Computed values

Si₅C₂Ge₃ (Cm, No. 8) by r2SCAN meta-GGA -> lowest zone-center optical phonon frequency (negative if imaginary) 98.37 1/cm
C3H3N3S3 (P-1), at 1 GPa by HSE06+D3(BJ) -> lowest zone-center optical phonon frequency (negative if imaginary) 22.28 1/cm
In2AlGaNAs3 (Cm) by DFT (PBEsol) -> lowest zone-center optical phonon frequency (negative if imaginary) 64.14 1/cm
MgPb₃S₃Se (R3m, No. 160) by r2SCAN meta-GGA -> lowest zone-center optical phonon frequency (negative if imaginary) 37.44 1/cm
Zn₅CdS₄Se₂ (P3m1, No. 156), strained +3.38% in shear between [112̄0] and [11̄00] by DFT (PBEsol) -> lowest zone-center optical phonon frequency (negative if imaginary) 28.32 1/cm
PtBaSi₃ (I4mm, No. 107) by HSE06 hybrid DFT -> lowest zone-center optical phonon frequency (negative if imaginary) 119.9 1/cm
Hg₂GeTe₄ (I4̄, No. 82), strained +2.25% in shear between [001] and [100] by r2SCAN meta-GGA -> lowest zone-center optical phonon frequency (negative if imaginary) 32.23 1/cm
Zr₃SnSTe₇ (P3m1, No. 156), under biaxial strain of -3.6% in the (0001) plane by rVV10 -> lowest zone-center optical phonon frequency (negative if imaginary) 12.84 1/cm
rutile SnO2 (P42/mnm), -0.75% biaxial strain in the (100) plane by r2SCAN meta-GGA -> lowest zone-center optical phonon frequency (negative if imaginary) 115.4 1/cm, isotropic average of the lattice thermal conductivity tensor at 300 K 47.33 W/m-K, basal-plane (⊥ c) lattice thermal conductivity at T = 300 K 39.42 W/m-K, c-axis lattice thermal conductivity at 300 K 63.14 W/m-K, orientation-averaged phonon thermal conductivity at 300 K for isotopically pure material 50.25 W/m-K [experiment: unstrained SnO2 (P42/mnm): thermal conductivity 30.3 W/(m K) (ceramic, 311 K, 98% SnO2, bulk density 6.62 g/cm3); unstrained SnO2 (rutile, P42/mnm): thermal conductivity 55 W/(m K) (in the basal plane); unstrained SnO2 (tetragonal, P42/mnm): thermal conductivity 51.4 W/(m K) (single crystal, along c, 298 K, laser flash)]
In2SeS (Pmn21) by DFT (PBEsol) (remark: doubtful: it relaxed to a cell whose proportions differ from the given one's by over 8%) -> lowest zone-center optical phonon frequency (negative if imaginary) 35.02 1/cm, ε_∞ (isotropic average) 12.23, isotropic average of the lattice thermal conductivity tensor at 300 K 2.855 W/m-K, orientation-averaged phonon thermal conductivity at 300 K for isotopically pure material 2.870 W/m-K, zero-frequency electronic refractive index (directional average) 3.498
CuAgHf (I4mm, No. 107) by BEEF-vdW -> lowest zone-center optical phonon frequency (negative if imaginary) 123.8 1/cm
TaB (Cmcm), +1.6% biaxial strain in the (001) plane, other dimensions held by MACE-MPA-0 (machine-learned potential) -> lowest zone-center optical phonon frequency (negative if imaginary) 149.0 1/cm
NbO (Pm-3m), +1% uniaxial strain along [111], other dimensions held by N12 -> lowest zone-center optical phonon frequency (negative if imaginary) 180.4 1/cm
Ga₇NAs₆ (I4̄m2, No. 119) by DFT (PBEsol) -> lowest zone-center optical phonon frequency (negative if imaginary) 46.55 1/cm
LiAl2 (Fm-3m) by r2SCAN meta-GGA -> lowest zone-center optical phonon frequency (negative if imaginary) 202.6 1/cm
V₂CSn MAX phase (P6₃/mmc, No. 194) by HISS -> lowest zone-center optical phonon frequency (negative if imaginary) 80.05 1/cm
CoMnZrGe (F4̄3m, No. 216) by HSE06 hybrid DFT -> lowest zone-center optical phonon frequency (negative if imaginary) 201.5 1/cm
TiSi₃C₄ (P3m1, No. 156), +0.8% [0001] uniaxial strain by r2SCAN meta-GGA -> lowest zone-center optical phonon frequency (negative if imaginary) 116.0 1/cm, isotropic average of the lattice thermal conductivity tensor at 300 K 138.0 W/m-K, basal-plane (⊥ c) lattice thermal conductivity at T = 300 K 180.0 W/m-K, c-axis lattice thermal conductivity at 300 K 53.84 W/m-K, orientation-averaged phonon thermal conductivity at 300 K for isotopically pure material 156.2 W/m-K
RbK2ScCl6 (R-3), +1.5% uniaxial strain along [11-20], other dimensions held by r2SCAN+D3(BJ) -> lowest zone-center optical phonon frequency (negative if imaginary) 59.37 1/cm, ε_∞ (isotropic average) 2.465, zero-frequency electronic refractive index (directional average) 1.570
AlTiSc₂O (P4/mmm, No. 123) by DFT (PBEsol) -> lowest zone-center optical phonon frequency (negative if imaginary) 191.2 1/cm
Pd2AuZn3 (P4/mmm), +1.5% biaxial strain in the (001) plane, other dimensions held by HSE06 hybrid DFT -> lowest zone-center optical phonon frequency (negative if imaginary) 54.34 1/cm
CuAgBa₂ (R3m, No. 160) by MACE-MPA-0 (machine-learned potential) -> lowest zone-center optical phonon frequency (negative if imaginary) 49.81 1/cm
TiZnCu₂S₄ (I4̄2m, No. 121) by AM05 -> lowest zone-center optical phonon frequency (negative if imaginary) 66.38 1/cm
Au₂BaSiSe₄ (I222, No. 23) by DFT (PBEsol) -> lowest zone-center optical phonon frequency (negative if imaginary) 23.79 1/cm
TiZrHfTeS₅ (P1, No. 1) by r2SCAN+D3(BJ) -> lowest zone-center optical phonon frequency (negative if imaginary) 62.29 1/cm
MnRb₂Cl₅Br (I4mm, No. 107) by MACE-MPA-0 (machine-learned potential) -> lowest zone-center optical phonon frequency (negative if imaginary) 36.70 1/cm
In₄ZnCdO₈ (R3m, No. 160), under biaxial strain of +1.6% in the (0001) plane by MACE-MPA-0 (machine-learned potential) -> lowest zone-center optical phonon frequency (negative if imaginary) 70.56 1/cm
SnSe2 (I-42d) by r2SCAN meta-GGA -> lowest zone-center optical phonon frequency (negative if imaginary) 43.65 1/cm
TiSrSb (I4/mmm, No. 139), under biaxial strain of +0.5% in the (110) plane by HSE06 hybrid DFT -> lowest zone-center optical phonon frequency (negative if imaginary) 81.36 1/cm
SnZrTiS₆ (Cm, No. 8), under biaxial strain of +1.6% in the (001) plane by rVV10 -> lowest zone-center optical phonon frequency (negative if imaginary) -78.13 1/cm
Li₂SiS₃ (Cmc2₁, No. 36), at p = 8 GPa by r2SCAN meta-GGA -> lowest zone-center optical phonon frequency (negative if imaginary) 83.06 1/cm, ε_∞ (isotropic average) 4.398, zero-frequency electronic refractive index (directional average) 2.097
V₂NbSiC₄ (P3m1, No. 156) by DFT (PBEsol) -> lowest zone-center optical phonon frequency (negative if imaginary) 84.61 1/cm